Computed values

[Boltzmann equation in PET-MAD, on a structure that the potential relaxed and DFT didn't] rhombohedral CsCu3In6SiTe13 in R3, temperature: 300: Tr(κL)/3 at room temperature (BTE, ML interatomic potential) = 0.99 W/m-K, lattice contribution to the thermal conductivity at room temperature, maximum over all directions (Boltzmann transport, machine-learnt potential) = 1.00 W/m-K, LTC in the most thermally resistive direction at room temperature from the phonon Boltzmann equation with MLIP force constants = 0.96 W/m-K, κL,max/κL,min at room temperature (MLIP, BTE) = 1.04, Tr(κL)/3 of the isotope-pure crystal at room temperature from the phonon Boltzmann equation with an ML interatomic potential = 0.99 W/m-K, average phonon linewidth-to-frequency ratio at room temperature from the Boltzmann transport equation with a machine-learned interatomic potential = 1.60 %
[Boltzmann equation in PET-OMat, on a structure that the potential relaxed and DFT didn't] rhombohedral HfVO3 in R3c, temperature: 300: Tr(κL)/3 at room temperature (BTE, ML interatomic potential) = 15.15 W/m-K, lattice contribution to the thermal conductivity at room temperature, maximum over all directions (Boltzmann transport, machine-learnt potential) = 17.08 W/m-K, LTC in the most thermally resistive direction at room temperature from the phonon Boltzmann equation with MLIP force constants = 14.19 W/m-K, κL,max/κL,min at room temperature (MLIP, BTE) = 1.20, Tr(κL)/3 of the isotope-pure crystal at room temperature from the phonon Boltzmann equation with an ML interatomic potential = 15.21 W/m-K, average phonon linewidth-to-frequency ratio at room temperature from the Boltzmann transport equation with a machine-learned interatomic potential = 1.40 %